DFT results

formula, symmetry, functional, net magnetization [μB/atom]
Ba2BiPaO6, "R-3, no. 148", r²SCAN, 0.0
CoSe, "P63mc, no. 186", r²SCAN+rVV10, 0.0